r²SCAN+rVV10 gives Li4CdP2 (space group R-3m, rhombohedral) a magnetization M of 0.00 Bohr magnetons per atom.

r²SCAN predicts that RbScCl3 (space group P6_3/mmc, hexagonal) has a magnetization M of 0.04 Bohr magnetons per atom.

GGA-PBE gives AgF4 (space group Cmc21) a magnetization M of 0.00 Bohr magnetons per atom.

r²SCAN+rVV10 gives TiCoAl2 (space group I4/mmm, tetragonal) a magnetization M of 0.37 Bohr magnetons per atom.

PBE+U predicts that V2SiO4 (space group Fd-3m) has a magnetization M of 0.00 Bohr magnetons per atom.

r²SCAN gives RaYMn2O6 (space group Pmc2_1, orthorhombic) a magnetization M of 0.70 Bohr magnetons per atom.

HSE gives AuSiP (space group R-3m, rhombohedral) a magnetization M of 0.00 Bohr magnetons per atom.

r²SCAN gives ZrOsBe (space group P-62m, hexagonal) a magnetization M of 0.00 Bohr magnetons per atom.